formula	symmetry	method	highest lattice vibrational frequency [cm⁻¹]	highest LO phonon frequency at Γ [cm⁻¹]	mean vibrational frequency [cm⁻¹]	T_D derived from the average phonon frequency [K]	widest phononic band gap [cm⁻¹]	zero-point vibrational energy [meV/atom]
Hf2 Pt4 Sb4 Zr1	I-42m	r2SCAN	224	224	137	263	10	25.5
Bi1 Ru1 Se1	P2_1/c	r2SCAN	287	287	164	314	7	30.5